DFT results

| Compound | Symmetry | System | expt. | Theory | Remark | Mean electron effective mass [m_e] |
|---|---|---|---|---|---|---|
| KTlIn2Te4 | I422, #97 | - | - | r²SCAN+rVV10 | - | 0.30 |
| Ni3Mo2O8(TeO3) | C2/m, #12 | - | - | r²SCAN+U | - | 15.00 |
| VO2(IO3) | Cc, #9 | - | - | r²SCAN+rVV10 | - | 1.70 |
| MgGeIn2Sb2O8 | Cm, #8 | lattice fixed to that of MgGeAl2In2O8 | - | GGA-PBEsol | - | 0.93 |
| RbYIn2I6 | R3, #146 | - | - | r²SCAN | doubtful | 1.81 |
| NaTlS2 | R-3m, #166 | - | - | r²SCAN | - | 0.43 |
| Fr2NaAlH6 | Fm-3m, #225 | - | - | r²SCAN | - | 0.38 |
| Rb2AgAlH6 | I4/mmm, #139 | - | - | r²SCAN | - | 1.70 |
| YbAsO4 | I4_1/amd, #141 | -1.5% uniaxial strain parallel to [001] | - | GGA-PBEsol | - | 0.42 |
| MgZnGa2Al2O8 | Imm2, #44 | - | - | PBEsol+U | - | 0.31 |
| Rb6Au4BrCl | I4/mmm, #139 | - | - | vdW-DF-C09 | - | 0.29 |
| C14H14N4O4 | P-1, #2 | - | - | r²SCAN+rVV10 | - | 5.10 |
| ZrPt2S5Se | P3m1, #156 | - | - | rVV10 | doubtful: the gap is so narrow that the bands may be inverted | 0.51 |
| GaC4N2H4Cl3 | C2/c | - | - | r²SCAN+rVV10 | - | 4.70 |
| La4MnSe7 | Cm | - | - | r²SCAN+rVV10 | - | 0.68 |
| NiV2F12 | P-1 | sheet, 1 layer | - | LDA+U | doubtful | 7.78 |
| ScTaO4 | I4_1md, #109 | - | - | r²SCAN | - | 0.95 |
| HgS | Pmmn | - | HgS (β, F-43m): electron mass 0.028 m_e | r²SCAN+rVV10 | - | 0.10 |
| thortveitite-type Zn2V2O7 | - | ε_biax = -4.5% in the (001) plane | - | GLLB-SC | doubtful | 1.56 |
| MgAl2Se4 | R-3m, #166 | - | - | r²SCAN+rVV10 | - | 0.20 |
| Rb2SnH5F | I4mm, #107 | - | - | GGA-PBEsol | - | 0.51 |
| AlB4N5 | I-4, #82 | -1.5% uniaxial strain parallel to [001] | - | r²SCAN | doubtful | 0.45 |
| Ag2MnSiSe4 | I-42m, #121 | - | - | r²SCAN+rVV10 | - | 0.25 |
| Cu2CdTiS2Se2 | Fmm2, #42 | - | - | LDA | - | 0.81 |